First-principles data

DFT (LDA) predicts that magnesium indium telluride (MgIn₂Te₄) (I4/m) has a unit cell volume of 453.3 Å³ and a number of atoms in the cell of 14.

vdW-DF predicts that alpha-quartz SiO₂ (P3₂21) has a conventional cell volume (Z = 3) of 113.5 Å³.

DFT-PBE gives ordered Sn₀.₅Ge₂.₅N₄ (R-3m) a unit cell volume (hexagonal axes, 42 atoms) of 455.0 Å³ and a volume per atom of 10.83 Å³.

N12 gives CaHgAs (P-1) a cell volume V of 149.5 Å³, a number of formula units Z of 2 and a volume per atom of 24.92 Å³.

DFT-HSE06 gives barium bismuth nitride (BaBiN₃) (Pm-3m) a conventional cell volume (Z = 1) of 82.15 Å³.

DFT-PBEsol predicts that cadmium arsenide (CdAs₂) (I4₁22) has a conventional cell volume of 296.0 Å³ and a number of formula units Z of 4.

PET-OMat-S (machine-learned potential) gives Ti3VRu2Si4 (Amm2) a unit cell volume (20 atoms) of 288.3 Å³.

DFT-HSE06 predicts that copper zirconium arsenide (Cu₂ZrAs₂) (P-3m1) has a cell volume of 86.21 Å³, a number of atoms in the cell of 5 and a volume per atom of 17.24 Å³.